Calculated properties

[G₀W₀@r²SCAN (with r²SCAN's spin-orbit coupling added)] margarosanite (Ca2PbSi3O9): calculated minimum direct band gap (G0W0+SOC) = 6.69 eV, calculated offset of the smallest direct gap above the band gap in G0W0 with SOC = 0.00 eV